DFT results

B3LYP run on As₄Ga₅InP₂ (Pm, #6) (remark: doubtful: it includes the strain energy of another functional's geometry) finished: ΔE_mix vs. Pm In₃PAs₂ and Pm Ga₃PAs₂ = 14.47 meV/atom